## half-Heusler ZrCoBi(110) grown on monoclinic ZrS3(001)
r2SCAN+rVV10 results
work of separation: 1.24 J/m²
shortest distance across: 2.29 Å
interface dipole: -1.05 eV

## tetragonal sodium gold oxide Na3AuO3 (P4_2/mnm, #136)
r²SCAN results
energy above hull: 0.0 meV/atom
cohesive energy: 3.37 eV/atom
density: 5.28 g/cm³
formation energy with spin-orbit coupling: -1.221 eV/atom
measured: density 5.2 g/cm³